Simulation summary

CaTi2NbIn2 (#123) (spin-orbit: if heavy) was studied in anisotropic Eliashberg theory in r2SCAN, where its anisotropic Eliashberg T_c (r2SCAN, with any spin-orbit correction) equals 1.8 K. Within DFT-r2SCAN, TmMnSi (#62) is found to have an average volume per atom of 18 Å³/atom. Within BEEF-vdW, Mg5TeSe4 (#71) (compare: mixture) is found to have a formation energy calculated with the BEEF-vdW functional of -1.134 eV atom⁻¹, a standard deviation σ_BEEF of the formation energy E_f of 0.162 eV atom⁻¹, an ensemble error estimate for the energy with respect to the mixture of competing phases of 61 meV atom⁻¹ and a fraction of the ensemble in which it is lower in energy than the mixture of competing phases of 11 %. Within r2SCAN+U, TiVO4 (#38) is found to have a shear modulus μ of 107 GPa and a Young's modulus E of 272 GPa. BiRuSe (P21/c) was studied in r2SCAN + SOC (remark: The undoped crystal's own electrons and holes change the coefficient by 10 μV/K or more up to 10¹⁹ per cm³ at 600 K and up to 10²⁰ at 900 K, and the second set's often at heavier doping and lower temperature too. Those values, of which some even have their sign reversed, hang on the gap, and on giving electrons and holes the same relaxation time. r2SCAN usually makes a gap too narrow. HSE06 gives these bands a gap of 0.80 eV), where its intrinsic Seebeck coefficient along the direction of highest electrical conductivity at 300 K equals -85 uV/K, its intrinsic Seebeck coefficient along the direction of highest electrical conductivity at 600 K equals -204 uV/K, its intrinsic Seebeck coefficient along the direction of highest electrical conductivity at 900 K equals -202 uV/K, its intrinsic Seebeck coefficient along the second most conductive axis at 300 K equals -190 uV/K, its intrinsic Seebeck coefficient along the second most conductive axis at 600 K equals -158 uV/K and its intrinsic Seebeck coefficient along the second most conductive axis at 900 K equals -166 uV/K. Within DFT (LDA), Ca6CTeCl6 (#123) is found to have a formation enthalpy of -2.0 eV atom⁻¹. V5MoRu2 (#139) was studied in DFT-r2SCAN (remark: metallic, and in good metals electrons carry most of the heat), where its B/G ratio equals 2.31, its longitudinal sound velocity v_L equals 6.80 km s⁻¹, its transverse sound velocity equals 3.56 km s⁻¹, its Debye-averaged speed of sound equals 3.99 km s⁻¹, its Θ_D equals 499 K and its κ_ph,min equals 1.4 W/(m K). Within DFT-HSE06, Cu10Te4S13 (Cm) is found to have a calculated band gap of 1.2 eV. Within MS1, LiBGeS4 (C2) is found to have a conduction-band effective mass of 0.64 m_e. Sn2P (#63) was studied in DFT-r2SCAN, where its bulk resistivity times mean free path along the axis where the product is largest equals 19.5 ×10⁻¹⁶ Ω m². Mn3Pd4Ga (#139) was studied in r2SCAN + SOC, where its magnetocrystalline anisotropy constant equals -0.71 MJ/m³, its anisotropy energy E_ani equals -0.17 meV per magnetic atom and its magnetization due to electron spin equals 0.46 T. Cs3ReO5 (#63) was studied in DFT-r2SCAN, where its static dielectric constant ε_0 equals 10. Within r2SCAN+rVV10, a-Si18.3Y9La6.5Zr2.2O64.1 (remark: a learned potential made the glass) is found to have a density ρ of 4.14 g/cm³. Within DFT-r2SCAN, a (201)-oriented surface of Ti3GeSi5 (#5) is found to have an adsorption energy of intact N2 (r²SCAN) of -1.16 eV. Within DFT-r2SCAN, KFeS2 (C2/c) is found to have an electric field gradient V_zz at K of 0.70 ×10²¹ V/m², a quadrupole asymmetry parameter for potassium of 0.27, a magnitude of the K quadrupole coupling constant of 1.03 MHz, a highest NQR transition frequency for K of 0.520 MHz, an electric field gradient V_zz at Fe of -2.17 ×10²¹ V/m² and a quadrupole asymmetry parameter for iron of 0.46. The (100) surface of MgZn2Se2Te (Imm2) (8.3 Å film) was studied in HLE17, where its valence band maximum below the vacuum level equals 7.2 eV. Rb6K12Tm5IrV12O48 (#162) was studied in DFT-r2SCAN, where its formation enthalpy equals -2.7 eV atom⁻¹. Within DFT-r2SCAN, Ca3Rh2Si2 (#57) is found to have a calculated band gap of 0.0 eV. Within DFT-r2SCAN, Ta5Cu4Ge4 (#87) is found to have a formation enthalpy of -0.3 eV atom⁻¹. Within an optimally tuned hybrid (PBE-based, with a spin-orbit correction), Rb3Ba5TiNb2VO15(O2) (#1) is found to have a calculated lowest direct band gap minus fundamental band gap from the optimally tuned hybrid of 0.01 eV. Within r2SCAN+rVV10, K2Mg2SbP (#99) is found to have a formation enthalpy of -0.7 eV atom⁻¹. Within r2SCAN+rVV10, amorphous germanium-tellurium-selenium (14 at.% Ge, 36 at.% Te and 50 at.% Se) (remark: a learned potential made the glass; its conductivities tend to be high) is found to have a Cahill minimum lattice thermal conductivity at 300 K of 0.23 W/(m K), a Cahill-Pohl minimum thermal conductivity at high temperature of 0.23 W/(m K), a longitudinal sound velocity of 2.05 km s⁻¹ and a v_T of 1.12 km s⁻¹. Within r2SCAN+U+rVV10, Na2MnI2Cl2 (#12) is found to have an energy above hull (E_hull) of 42 meV atom⁻¹, a density ρ of 3.52 g/cm³ and a formation energy per atom including spin-orbit coupling of -1.507 eV atom⁻¹. Rb2ScSi4O10F (#87) (at T = 600 K) was studied in DFT-r2SCAN, where its single-grain lattice thermal conductivity κ_l (a axis, 100 nm grain) equals 1.3 W/(m K), its lattice contribution to the thermal conductivity along b within one grain of size 100 nm equals 1.3 W/(m K) and its intragranular κ_lat along the c axis (grain size 100 nm) equals 1.5 W/(m K).